First-principles data

Compound & Space group & Method & Volume of the conventional unit cell [Å³] & Number of atoms in the cell \\
\hline
Ti₃Co₂IrAl₆ & Cmmm & PET-OMat-S (machine-learned potential) & 344.3 & 24 \\